- IrSb [F-43m]: LDA conventional cell volume (8 atoms) 194.0 Å³, volume per atom 24.25 Å³